DFT results

tetragonal Ga₄GeSb₂Te [I-42m], missing germanium atom (v_Ge), at the allowed chemical potentials that minimize its formation energy / r2SCAN+rVV10 with HSE06 band edges (remark: further charges may be stable) / energy of formation for net charge -1 with the electron chemical potential at the VBM: 2.30 eV / energy of formation for net charge -2 with the electron chemical potential at the VBM: 2.39 eV